Computed values

We ran r2SCAN on Mn<sub>3</sub>CoGe<sub>4</sub> [R3] and found that its net moment is 8.38 μB/formula unit.